compound & symmetry & case & functional & remark & result \\
\hline
Sr2Bi & I4/mmm, no. 139 & - & r2SCAN+rVV10 & - & one-dimensional rms displacement of Sr atoms at 298 K 0.124 Å; one-dimensional rms displacement of Bi atoms at 298 K 0.110 Å \\
CePtAl & Pnma, no. 62 & - & DFT (r2SCAN) & - & formation energy -1.1 eV/atom \\
LiAgPb2Br6 & R3 & - & r2SCAN+rVV10 & - & m*_DOS (electrons) 6.6 m_0; conduction-band effective DOS at room temperature 4.3e+20 cm⁻³; energy of the next conduction band above the lowest one 0.07 eV; effective hole mass 4.6 m_0; m_dh* 13 m_0; VB effective density of states at room temperature 1.1e+21 cm⁻³ \\
TiRh4Zn2Sn & P4/mmm & - & DFT (r2SCAN) & - & tin electric field gradient (V_zz) -0.85 ×10²¹ V/m²; EFG asymmetry (Sn) 0.00 \\
Sb2O3 & Pccn & Fe on Sb's site, in the growth that favours it most & r2SCAN with HSE06 band edges & further charges may be stable & defect formation energy at the valence band maximum (q = -1) 2.97 eV; defect formation energy at the valence band maximum (q = -2) 5.88 eV \\
NaMgSbCl6 & P312, no. 149 & - & DFT (r2SCAN) & - & volume 26 Å^3/atom \\
PdAuCuSn2 & P3m1, no. 156 & - & BEEF-vdW & - & theoretical E_gap 0.0 eV \\
Pd3AuInSn & P3m1 & - & DFT (PBEsol) & - & lowest optical phonon frequency at Γ (imaginary shown as negative) 53.64 cm⁻¹ \\
RbLi2Sb & Pmmn & - & hybrid DFT (HSE06) & - & theoretical E_gap 1.4 eV \\
Zr3Au2 & P4/mmm, no. 123 & - & DFT (r2SCAN) & - & lightness (L*) 79; CIELAB a* -1; colour coordinate b* 8; chroma in the CIE L*a*b* colour space 8 \\
HfPd2Cu & P4/mmm & - & BEEF-vdW & - & volume 16 Å^3/atom \\
CuGa2AsSe2 & I-4m2, no. 119 & - & r2SCAN+rVV10 & - & incompressibility 73 GPa \\